Calculated properties

Crystal  Case  Method  Remark  Result
amorphous O60Al40  silicon at the oxygen position (Si_O)  HSE06  this method missed its lab check; a learned potential made the glass; often inside a band  standard deviation over sites of the vertical level above valence band (charge -1 to -2) 0.56 eV
amorphous Hf2Si2O5N2  Ga on Si's site  HSE06  this method missed its lab check in oxides; a learned potential made the glass; only 3 of 6 sites gave a value  standard deviation over sites of the vertical level above valence band (charge 0 to -1) 0.37 eV; standard deviation over sites of the vertical level above valence band (charge -3 to -2) 0.13 eV
amorphous Ga2O3  Gd on Ga's site  HSE06  this method missed its lab check; a learned potential made the glass  standard deviation over sites of the vertical level above valence band (charge +1 to 0) 0.39 eV
amorphous La2Si2O7  Re on Si's site  HSE06  this method missed its lab check; a learned potential made the glass  standard deviation over sites of the vertical level above valence band (charge +3 to +2) 0.37 eV; standard deviation over sites of the vertical level above valence band (charge +2 to +3) 0.43 eV; standard deviation over sites of the vertical level above valence band (charge +2 to +1) 0.40 eV; standard deviation over sites of the vertical level above valence band (charge +1 to +2) 0.64 eV; standard deviation over sites of the vertical level above valence band (charge +1 to 0) 0.65 eV; standard deviation over sites of the vertical level above valence band (charge 0 to +1) 0.42 eV